First-principles data

[HSE] monoclinic Ce2NdY3N6 in C2/m, No. 12 (remark: 4f levels left out): calculated Eg = 0.0 eV
[r²SCAN] orthorhombic CrPd4Ag in Pmmm, No. 47: density of states at the Fermi level = 0.95 per eV per atom
[r²SCAN] cubic diamond (carbon), S(C)-Si(C) pair: trap level Et − Ev (2+/+) = 1.98 eV, trap level Et − Ev (+/0) = 2.87 eV, trap level Et − Ev (0/-) = 4.33 eV
[r²SCAN+rVV10] C2H4CdCl2N4 in P21/c: convex hull distance ΔE_hull = 83 meV atom⁻¹, crystal binding energy relative to isolated atoms = 4.14 eV/atom, density = 2.80 g/cm³
[r²SCAN with spin–orbit coupling] rhombohedral Cs3(B12H12)Br in R-3m, No. 166, conduction electrons: thermopower at 900 K for a doping level of 1e+18 cm⁻³ = -551 μV/K, thermopower at 900 K for a doping level of 1e+19 cm⁻³ = -356 μV/K, thermopower at 900 K for a doping level of 1e+20 cm⁻³ = -186 μV/K, thermopower at 900 K for a doping level of 1e+21 cm⁻³ = -82 μV/K
[r²SCAN] tetragonal ScTa2Ir9 in P4/mmm, No. 123: ρλ product along the least favorable axis = 12.4 ×10⁻¹⁶ Ω m²
[r²SCAN] tetragonal Ni2AuZn in P4/mmm, No. 123: shear modulus μ = 66.7 GPa, modulus of elasticity = 178 GPa, lateral contraction ratio ν = 0.33, density = 12.3 g/cm³, bulk modulus B = 178 GPa, universal elastic anisotropy index = 1.1
[r²SCAN] rhombohedral Au6GaSn in R-3, No. 148: interband ε2 at 3 eV = 8.5, interband ε2 at 5 eV = 4.8